Computed values

formula  space group  theory  result
hexagonal RbBC8  P-62m  r2SCAN+rVV10  unit cell volume 831.6 Å³; number of formula units Z 6
monoclinic Mg2NaK3Si2O8  Pc  r2SCAN+rVV10  unit cell volume 876.8 Å³; number of atoms in the cell 64